First-principles data

crystal  space group  system  method  remark  result
rubidium potassium gadolinium chloride Rb₂KGdCl₆  Fm3̄m, #225  -  hybrid DFT (HSE06)  -  calculated energy band gap 6.14 eV
yttrium tungsten nitride YWN₃  R3c, #161  hole carriers  r2SCAN + SOC  -  Seebeck coefficient at 900 K and a carrier concentration of 1e+18 cm⁻³ 828 uV/K; Seebeck coefficient at 900 K and a carrier concentration of 1e+19 cm⁻³ 630 uV/K; Seebeck coefficient at 900 K and a carrier concentration of 1e+20 cm⁻³ 432 uV/K; Seebeck coefficient at 900 K and a carrier concentration of 1e+21 cm⁻³ 238 uV/K
VIr₂Pd intermetallic  Ama2, #40  -  DFT (r2SCAN)  -  density of states at the Fermi level 0.69 per eV per atom
calcium rhodium iridium germanide Ca₂Rh₃IrGe₄  P4̄m2, #115  193Ir Mössbauer effect  DFT (r2SCAN)  -  δ_IS (Ir, rel. to Ir metal) -0.53 mm/s
cubic yttria  Ia3̄, #206  Pt in an interstitial position (Ptᵢ)  r2SCAN with HSE06 band edges  further charges may be stable  number of unpaired electrons in the +4 charge state 0.00; number of unpaired electrons in the +3 charge state 1; number of unpaired electrons in the +2 charge state 0.00; number of unpaired electrons in the 0 charge state 0.00; number of unpaired electrons in the -2 charge state 0.00; number of unpaired electrons in the -3 charge state 1
gallium(III) arsenide (GaAs)  -  N at the As position neighboring S at the As position (N_As–S_As)  hybrid DFT (HSE06)  the host may rearrange around N_As–S_As(-1)  metastable transition level ε(0/-1) measured from the VBM 1.23 eV; metastable transition level ε(0/-1) measured down from the CBM 0.12 eV
C₁₁H₁₆O₅  P1̄, #2  -  r2SCAN+rVV10  -  conduction-band effective mass 5.40 m₀
YZrMnB6  Pbam  -  DFT (r2SCAN)  -  total magnetic moment per atom 0.00 μB/atom
Sc2CoIn8  P4/mmm  -  PET-OMat-S (machine-learned potential)  -  bulk modulus K 62 GPa
CeGdSe₄S₂  Amm2, #38  -  hybrid DFT (HSE06)  -  calculated energy band gap 0.00 eV
cobalt vanadium oxide CoV₃O₈  P1, #1  -  r2SCAN+U  -  separation of the two highest valence bands in the VBM spin channel 1.06 eV
Ca2Co2O5  Cc  -  DFT (r2SCAN)  -  maximum local spin moment 2.870 Bohr magnetons
CuZn₂Al intermetallic  Pmmn, #59  -  DFT (r2SCAN)  metallic, and in good metals electrons carry most of the heat  bulk/shear modulus ratio 1.91; speed of longitudinal sound waves 5.19 km/s; v_t 2.88 km/s; average acoustic velocity 3.21 km/s; Debye temperature 401 K; minimum phonon thermal conductivity 1.1 W/m-K
WRhZn  P4/nmm  -  DFT (r2SCAN)  -  average Bader volume per W atom 15.0 Å³; average Bader volume per Rh atom 15.6 Å³; average Bader volume per Zn atom 12.4 Å³
NaZnSeH  R3̄m, #166  (112̄0)-plane biaxial strain: +1.5%, cell clamped out of plane  rev-vdW-DF2  -  strain-induced change in total energy 1.776 meV/atom; average of the two in-plane principal stresses (tension taken as positive) 1.054 GPa
zinc monoarsenide (ZnAs)  P1̄, #2  for T = 300 K  DFT (r2SCAN)  -  cubic force at classical thermal amplitudes (% of harmonic) 22; percent 4-phonon contribution to τ⁻¹ of heat-carrying phonons 23; coherence contribution to lattice thermal conductivity in percent 2
Zn3WN4  I-42m  -  DFT (r2SCAN)  -  bulk/shear modulus ratio 2.39; speed of longitudinal sound waves 5.83 km/s; v_t 3.02 km/s; average acoustic velocity 3.38 km/s; Debye temperature 438 K; minimum phonon thermal conductivity 1.3 W/m-K
gadolinium iodide GdI₄  C2/m, #12  -  hybrid DFT (HSE06)  -  calculated min. direct gap 2.72 eV
NiAu₂Zn intermetallic  P4mm, #99  -  DFT (r2SCAN)  -  formation enthalpy -0.09 eV per atom
LaYMgZn intermetallic  F4̄3m, #216  -  DFT (r2SCAN)  -  absorption cross section per unit volume of a small sphere in water from 400 to 700 nm 17 μm²/μm³; absorption cross section per unit volume of a small sphere in water from 700 to 1350 nm 6.2 μm²/μm³
CuAgAu2  Pmm2  -  DFT (r2SCAN)  -  unscreened Drude plasma energy 7.96 eV; minimum unscreened plasma energy over polarizations 7.66 eV; Q_LSP (−ε′/ε″) at 633 nm 1.5; solar-weighted absorptance of an optically thick sample 21 %; visible light transmittance of a 10 nm film 41 %; width of the hyperbolic region 0.00 eV
ZrMoFe₄ intermetallic  F4̄3m, #216  -  DFT (r2SCAN)  -  elastic constant C11 268 GPa; elastic constant C12 106 GPa; elastic constant C44 99.5 GPa
nickel aluminum germanide NiAlGe  F4̄3m, #216  ε_[110] = +0.8%, uniaxial  DFT (PBEsol)  without LO-TO splitting  highest-frequency Γ mode without LO–TO splitting 294 cm⁻¹
MgHgSeS  P3m1  -  r2SCAN's bands fitted to HSE06's (with spin-orbit coupling)  -  input bandgap (HSE06+SOC) 1.17 eV